r2SCAN with spin–orbit coupling gives holes in BaB2O4 [R-3c] a Seebeck coefficient at 900 K and a carrier concentration of 1e+18 cm⁻³ of 776 uV/K, a Seebeck coefficient at 900 K and a carrier concentration of 1e+19 cm⁻³ of 577 uV/K, a Seebeck coefficient at 900 K and a carrier concentration of 1e+20 cm⁻³ of 378 uV/K and a Seebeck coefficient at 900 K and a carrier concentration of 1e+21 cm⁻³ of 177 uV/K.